First-principles data

The 119Sn Mössbauer spectrum of Mg2Ir3Sn2 (R-3m) was studied in DFT (r2SCAN), where its isomer shift at Sn nuclei (CaSnO₃ or SnO₂ standard) equals 1.35 mm/s, its quadrupole splitting ΔE_Q of Sn equals -1.23 mm/s, its electric field gradient V_zz at Sn equals 14.8 ×10²¹ V/m² and its asymmetry parameter η of the Sn EFG tensor equals 0.00.
Within DFT (PBEsol), a neutral H interstitial in Mo2 V1 (I4/mmm) (27-atom host supercell) is found to have a near-Fermi-level density of states (DOS, window half-width ≈ 0.4 eV) of 0.556 states/eV per atom.
Within HSE06 + SOC, positive charge carriers (holes) in Se3 Si1 Tl2 (P1̄) is found to have a maximum PF/τ at room temperature of 10 ×10¹⁰ W/(m K² s), a maximum PF/τ at 600 K of 27 ×10¹⁰ W/(m K² s) and a maximum PF/τ at 900 K of 41 ×10¹⁰ W/(m K² s).
Ga2 Ir1 Li2 Rh1 Ti2 (P4̄m2) was studied in DFT (r2SCAN), where its σ_abs/V for a small spherical nanoparticle in water at λ = 400–700 nm equals 12 μm²/μm³ and its σ_abs/V for a small spherical nanoparticle in water at λ = 700–1350 nm equals 3.1 μm²/μm³.